YSc3(BO3)4 (space group R32) | r2SCAN meta-GGA | distance to the convex hull 18 meV per atom | atomisation energy per atom 7.03 eV per atom | crystallographic density Dx 3.53 g/cm3
cesium palladium fluoride (CsPd2F5) (space group C2/m) | r2SCAN meta-GGA | cell parameter a 12.80 Å | b-axis lattice constant 8.013 Å | c lattice constant 6.211 Å
LiC5H3O2N4·2H2O (space group P1), p-type transport | r2SCAN with spin–orbit coupling (remark: The holes are so heavy that they may hop rather than move in bands, which the calculation assumes) | S at carrier concentration 1e+18 cm⁻³ and T = 600 K 779 uV/K | S at carrier concentration 1e+19 cm⁻³ and T = 600 K 580 uV/K | S at carrier concentration 1e+20 cm⁻³ and T = 600 K 382 uV/K | S at carrier concentration 1e+21 cm⁻³ and T = 600 K 180 uV/K
Hf2ZrNiPd3As4 (space group Pm) | r2SCAN meta-GGA | compression modulus 137 GPa
CuAg2Au (space group P4/nmm) | r2SCAN meta-GGA | bare conduction-electron plasma energy Ep 7.95 eV | lowest principal unscreened plasma frequency 7.48 eV | quasi-static Q_LSPR (−ε1/ε2) at 633 nm 4.6 | solar energy absorption of an opaque layer 17 % | luminous transmittance of a 10 nm thick film 53 % | bandwidth of hyperbolic dispersion 0.00 eV
AgScTe2 (space group P-4m2) | r2SCAN+rVV10 shifted to the HSE06 gap | theoretical absorption onset relative to the band gap 0.53 eV | direct absorption onset at α = 10 μm⁻¹ 2.77 eV | absorption coefficient at 589 nm from direct transitions 0.00 per μm | ideal solar cell efficiency for a 0.5 μm thick absorber with direct absorption only 8.4 %
barium platinum silicide (BaPt2Si2) (space group C2/m) | r2SCAN meta-GGA | formation energy per atom -0.94 eV per atom
Sn5Ge4Si7 (space group Pm) | r2SCAN meta-GGA | V/N 25.0 Å3/atom
intermetallic ErV2 (space group P6/mmm) | PBEsol+SOC (remark: doubtful) | density of states within about 0.2 eV of the Fermi energy 2.718 states/eV per atom
barium hafnium titanium sulfide (Ba2HfTiS6) (space group Fm-3m) | HSE06 hybrid DFT | theoretical minimum direct energy gap 0.80 eV | theoretical Eg^SOC 0.75 eV | theoretical SOC-corrected minimum direct gap 0.75 eV
copper gold germanide (Cu2Au6Ge) (space group C2/m) | r2SCAN meta-GGA | theoretical Eg^SOC 0.00 eV
V3Pd deposited on BP (110) | r2SCAN meta-GGA | interfacial energy per unit area (γ_int) 0.92 J/m2